{"formula": "GaRu3", "sg": "Fm-3m", "xc": "PBEsol+DMFT", "electronic heat capacity coefficient γ [mJ/(mol K²)]": 27.892}
{"formula": "Zn3Pd2Ti", "sg": "P4mm", "case": "(110) slab, film thickness 6.7 Å", "xc": "PBEsol+DMFT", "electronic heat capacity coefficient γ [mJ/(mol K²)]": 9.342}
{"formula": "Ir4Ru3", "sg": "I4/mmm", "xc": "PBEsol+DMFT", "electronic heat capacity coefficient γ [mJ/(mol K²)]": 17.073}
{"formula": "HfRu4Zn2Ge", "sg": "P4/mmm", "xc": "PBEsol+DMFT", "electronic heat capacity coefficient γ [mJ/(mol K²)]": 23.096}
{"formula": "L10 RhV", "xc": "PBEsol+DMFT", "electronic heat capacity coefficient γ [mJ/(mol K²)]": 7.196}
{"formula": "PtNi5", "sg": "P4/mmm", "case": "(110) surface, 3.6 Å film", "xc": "PBEsol+DMFT", "electronic heat capacity coefficient γ [mJ/(mol K²)]": 253.68}
{"formula": "Pd2GdSi", "sg": "Pnma", "xc": "PBEsol+DMFT", "electronic heat capacity coefficient γ [mJ/(mol K²)]": 3.420}
{"formula": "Ni7Mg", "sg": "Fm-3m", "case": "+0.5% biaxial strain in the (001) plane", "xc": "PBEsol+DMFT", "electronic heat capacity coefficient γ [mJ/(mol K²)]": 107.28}
{"formula": "Pd2CoTi2Si4", "sg": "P-3m1", "case": "[11-20] axis strained uniaxially by +1.6%", "xc": "PBEsol+DMFT", "electronic heat capacity coefficient γ [mJ/(mol K²)]": 20.817}
{"formula": "Ti3Fe2Al", "sg": "P4/mmm", "case": "(101) surface, 5.6 Å film", "xc": "PBEsol+DMFT", "electronic heat capacity coefficient γ [mJ/(mol K²)]": 21.318}
{"formula": "Fe4ReV5", "sg": "P4/mmm", "xc": "PBEsol+DMFT", "electronic heat capacity coefficient γ [mJ/(mol K²)]": 73.38}
{"formula": "LaCo2BGe", "sg": "I4mm", "xc": "PBEsol+DMFT", "electronic heat capacity coefficient γ [mJ/(mol K²)]": 8.835}
{"formula": "Co5FeB2", "sg": "P21", "xc": "PBEsol+DMFT", "electronic heat capacity coefficient γ [mJ/(mol K²)]": 88.56}
{"formula": "InMoOF2", "sg": "P4/mmm", "xc": "PBEsol+DMFT", "electronic heat capacity coefficient γ [mJ/(mol K²)]": 29.310}
{"formula": "NiLa2Si", "sg": "R3m", "xc": "PBEsol+DMFT", "electronic heat capacity coefficient γ [mJ/(mol K²)]": 7.528}
{"formula": "CoIr2Mo", "sg": "Cmcm", "xc": "PBEsol+DMFT", "electronic heat capacity coefficient γ [mJ/(mol K²)]": 11.388}